B7NP6 [R3]
functional: GFN1-xTB (tight binding)
cell volume (hexagonal axes): 458.6 Å³
number of atoms in the cell: 42